formula & symmetry & system & theory & remark & result \\
\hline
orthorhombic antiperovskite Ca$_3$AsN & - & - & r2SCAN & - & formation energy -1.30 eV/atom \\
cubic Si (111) with a pyrite-type PdSb$_2$ (100) overlayer & - & - & r2SCAN+rVV10 with HSE06 band edges & this method failed a lab check: a barrier's change between two metals on one substrate & Φ$_{Bn}$ 0.68 eV; Φ$_{Bp}$ 0.44 eV \\
Sr$_2$Mn$_3$As$_2$O$_2$(100) & I4/mmm, no. 139 & 5.8 Å thick layer & vdW-DF & - & E$_{vac}$ − E$_F$ 2.67 eV \\
LiFeGe2O6 & C2/c & - & r2SCAN+U & - & square root of the a-axis mean-square displacement of Ge at 298 K 0.068 Å; root mean square displacement (RMSD) of Ge along the crystallographic b axis at 298 K 0.072 Å; 298 K rms displacement ⟨u_c²⟩^(1/2) of germanium atoms 0.073 Å; square root of the a-axis mean-square displacement of O at 298 K 0.083 Å; root mean square displacement (RMSD) of O along the crystallographic b axis at 298 K 0.086 Å; 298 K rms displacement ⟨u_c²⟩^(1/2) of oxygen atoms 0.083 Å \\
MgHgS2 & R3m & (11-20) surface, ending in MgHgS2 over MgHgS2 & r2SCAN & - & shift of the outer Hg atoms toward the vacuum, relative to the slab midplane -0.37 Å; shift of the outer Mg atoms toward the vacuum, relative to the slab midplane -0.49 Å \\
ordered Ta$_{0.5}$Nb$_{0.5}$Ru$_3$ & P4/mmm, no. 123 & - & PBEsol & - & DOS within ~0.2 eV of E$_F$ 1.135 states/eV per atom; shear modulus (VRH average) 142.8 GPa; polycrystalline Young's modulus (Hill) 369.7 GPa; second-order elastic constant C$_{11}$ 425.7 GPa; second-order elastic constant C$_{12}$ 237.3 GPa; second-order elastic constant C$_{13}$ 237.6 GPa \\
Ni$_x$Zn$_{1-x}$CO$_3$ (x = 0.25) & R$\bar{3}$c, no. 167 & random alloy & HSE06 & - & computed electronic band gap 5.36 eV \\
C$_8$H$_{10}$N$_6$O$_5$ & P2$_1$, no. 4 & - & r2SCAN+rVV10 shifted to the HSE06 gap & - & optical absorption edge at 1 μm⁻¹ (direct transitions only) 3.43 eV; computed excess of the optical onset over the energy gap 0.00 eV; optical absorption edge at 10 μm⁻¹ (direct transitions only) 3.48 eV; coefficient of direct absorption for 589 nm light 0.00 per μm; ideal solar conversion efficiency of a 0.5 micron thick PV cell without phonon-assisted absorption 1.6 % \\
Nb$_4$CoSi(201) & P4/mcc, no. 124 & spin-paired calculation & r2SCAN & - & E$_{vac}$ − E$_F$ 3.97 eV \\
Ni4Sn5Ge3 & P-43m & +0.8% uniaxial strain along [001] & r2SCAN & - & atomic volume 18.4 Å3/atom \\
orthorhombic antiperovskite Sr$_3$SiO & - & Cl$_\text{O}$, at the allowed chemical potentials that minimize its formation energy & r2SCAN+rVV10 with HSE06 band edges & further charges may be stable & defect formation energy at the valence band maximum (q = 0) 1.77 eV \\
LaAlS$_3$ & P2$_1$/c, no. 14 & - & HSE06 & - & computed direct band gap 2.66 eV; computed energy gap including spin-orbit interaction 2.56 eV \\
CuHg$_6$Zn$_8$CmSe$_8$S$_8$ & Cm, no. 8 & - & r2SCAN+rVV10 & - & D$_{calc}$ 6.41 g/cc; ΔE vs. competing phases 108 meV/atom; energy of cohesion 2.91 eV/atom \\
LaPtSi & P$\bar{6}$m2, no. 187 & - & r2SCAN & - & maximum ρλ over the transport axes 40.0 ×10⁻¹⁶ Ω m² \\
LiHgGaF$_6$ & P$\bar{3}$1c, no. 163 & - & HSE06 & - & computed direct band gap 4.75 eV; computed energy gap including spin-orbit interaction 4.63 eV; computed SOC-corrected minimum direct gap 4.63 eV \\
CoPd$_3$Ni$_3$ & R3m, no. 160 & - & SevenNet-0 (machine-learned potential) & - & lowest optical phonon frequency at Γ (imaginary shown as negative) 39.35 cm^-1 \\
MgGe$_2$Se$_4$ & R3m, no. 160 & - & r2SCAN+rVV10 & - & D$_{calc}$ 4.95 g/cc; energy of cohesion 3.43 eV/atom; N(E$_F$) 0.407 per eV per atom \\
AgGa$_5$Se$_8$ & C2, no. 5 & 600 K & r2SCAN & - & 50% thermal conductivity accumulation frequency 27 cm^-1; 90% thermal conductivity accumulation frequency 72 cm^-1 \\
ordered Zr$_{0.25}$Ti$_{0.75}$N & Pm$\bar{3}$m, no. 221 & - & r2SCAN & - & lattice vibrational free energy at 50 K 67 meV/atom; lattice vibrational free energy at 100 K 67 meV/atom; lattice vibrational free energy at 200 K 60 meV/atom; lattice vibrational free energy at 298 K 46 meV/atom; lattice vibrational free energy at 600 K -34 meV/atom; lattice vibrational free energy at 1000 K -195 meV/atom \\
cubic ZnS (110)/tetragonal Ga$_2$AsP (100) [zincblende (110)] heterointerface, coincidence cell 3 & - & - & r2SCAN+rVV10 with dielectric-dependent hybrid r2SCAN band edges & this method missed its lab check & valence band offset ΔE$_v$ (positive if lower in the substrate) -1.69 eV; conduction band offset ΔE$_c$ (positive if lower in the substrate) 0.43 eV \\
Rb$_2$Tl$_3$InCl$_6$ & C2/m, no. 12 & - & r2SCAN+rVV10 & - & Rb 4p electron count per atom (filled states) 6.0; VBM-referenced center of mass of the occupied Rb 4p partial DOS -10.05 eV; Tl 6s electron count per atom (filled states) 1.9; VBM-referenced center of mass of the occupied Tl 6s partial DOS -3.90 eV; Tl 6p electron count per atom (filled states) 0.7; In 5s electron count per atom (filled states) 1.9 \\
Al5N2P2Sb & I-4m2 & - & PET-OMat-S (machine-learned potential) & without LO-TO splitting & highest phonon wavenumber at q = 0 (without LO–TO splitting) 542 cm^-1 \\
EuCdP$_2$O$_7$ & P$\bar{1}$, no. 2 & - & r2SCAN & - & Eu 5d electron count per atom (filled states) 0.8; occupied Eu 5d band centre relative to E$_F$ -7.70 eV; occupied Eu 4f band centre relative to E$_F$ -0.10 eV; Cd 4d electron count per atom (filled states) 10; occupied Cd 4d band centre relative to E$_F$ -10.53 eV \\
C$_5$H$_5$N$_5$ & P2$_1$/c, no. 14 & - & r2SCAN+rVV10 & - & energy above hull (E$_{hull}$) 347 meV/atom; energy of cohesion 4.79 eV/atom; D$_{calc}$ 1.60 g/cc \\